First-principles data

Compound & Functional & Threshold voltage [V] & Channel charge [10¹²/cm²] & Effective work function [eV] \\
\hline
TaC gate on 1.4 nm HfO$_{2}$ with a 0.4 nm SiO$_{2}$ interfacial layer, 2 N in the oxygen plane and 3 Ru in the plane of contact & VASP (PBE) & 0.0816 & 14.4 & 4.27 \\